DFT results

crystal & space group & method & result \\
\hline
LaPtIn & #189 & r2SCAN & cell volume 216.1 Å³; number of formula units Z 3 \\
Ga$_3$AlP$_2$As$_2$ & #8 & r2SCAN & volume of the unit cell 344.4 Å³; number of atoms in the cell 16; volume per atom 21.52 Å³ \\
CaSeO3 & Pnma & r2SCAN & cell volume V 288.2 Å³; number of formula units Z 4 \\
Ta6VFe & Cmmm & PBEsol & unit cell volume (16 atoms) 258.5 Å³; volume per atom 16.16 Å³ \\